DFT results

When Hg2Zn2TeS3 [Cm] is calculated with SevenNet-0 (machine-learned potential), the unit cell volume is 409.9 Å³ and the number of atoms in the cell is 16.